Computed values

compound; space group; system; method; Cv (r2SCAN, harmonic, T = 298 K) [J/(mol K)]; observed
TaZn₃; Pm-3m; -; r²SCAN, harmonic, at constant volume; 94.8; -
alpha-Zr₅Si₄; -; -; r²SCAN, harmonic, at constant volume; 199.8; -
barium bismuth tantalate (BaBi₂Ta₂O₉); Fmm2; -; r²SCAN, harmonic, at constant volume; 281; -
Y₂Zn₁₅Ga₂; R-3m; -; r²SCAN, harmonic, at constant volume; 454; -
Cd7Te6S; R3m; -; r²SCAN, harmonic, at constant volume; 340; -
CuAu-ordered copper aluminium diselenide (CuAlSe2); P-4m2; -; r²SCAN, harmonic, at constant volume; 91.6; -
Rb₄O; Cmmm; -; r²SCAN+rVV10, harmonic, at constant volume; 122.0; -
BiGa₂₆N₂₇; Fm-3m; -; r²SCAN, harmonic, at constant volume; 1080; -
LiNi₄Zn₈; I4/mmm; -; r²SCAN, harmonic, at constant volume; 304; -
HfTaSi; I4/mmm; -; r²SCAN, harmonic, at constant volume; 68.1; -
HgGaSbTe; R3m; element: Hg; r²SCAN, harmonic, at constant volume; 96.8; -
La₂MgGeO₆; R-3; -; r²SCAN, harmonic, at constant volume; 194; -
Bi₆Hf₉Te₁₆; P-1; element: Bi; r²SCAN+rVV10, harmonic, at constant volume; 753; -
BaBe₂N₂; I4/mcm; -; r²SCAN+rVV10, harmonic, at constant volume; 79.5; -
InPaO₄; C2/c; -; r²SCAN, harmonic, at constant volume; 120.6; -
Sc₃GeS₂; Immm; -; r²SCAN, harmonic, at constant volume; 136.2; -
Ag2CdGeTe3Se; Cm; -; r²SCAN+rVV10, harmonic, at constant volume; 193.6; -
MoBe₄C₃; P6₃/mmc; element: Mo; r²SCAN, harmonic, at constant volume; 108.0; -
AlCl3; Fddd; -; r²SCAN, harmonic, at constant volume; 88.8; AlCl3 (C2/m): heat capacity 91.84 J/(mol K) (298 K)
magnesium sulphide (MgS); I4/mcm; -; r²SCAN, harmonic, at constant volume; 44.4; MgS (Fm-3m): heat capacity 45.6 J/(mol K) (298 K)
Ti5Re4Al; P4/mmm; -; r²SCAN, harmonic, at constant volume; 227; -
Cu₂SnTe₃; Imm2; -; r²SCAN, harmonic, at constant volume; 145.2; -
NiGaSi; F-43m; element: Ni; r²SCAN, harmonic, at constant volume; 67.8; -
PdGa; P2₁3; -; r²SCAN, harmonic, at constant volume; 47.8; -
KPd₂; Fd-3m; -; r²SCAN, harmonic, at constant volume; 72.3; -
Hf₅Sn₃; P6₃/mcm; -; r²SCAN, harmonic, at constant volume; 192.8; -
cubic spinel zinc indate (ZnIn2O4); -; -; r²SCAN, harmonic, at constant volume; 140.0; -
HfNi₂B₂; I4/mmm; -; r²SCAN, harmonic, at constant volume; 99.0; -
Pb3(PO4)2; C2/c; -; r²SCAN, harmonic, at constant volume; 234; heat capacity 61.25 cal/(mol K) (298 K)
HgGa₄Sb₄Te; R3m; -; r²SCAN+rVV10, harmonic, at constant volume; 239; -
TiCo4BeGa2; P4/mmm; -; r²SCAN, harmonic, at constant volume; 176.8; -
BaCu₆P₂; P4/mmm; -; r²SCAN, harmonic, at constant volume; 210.6; -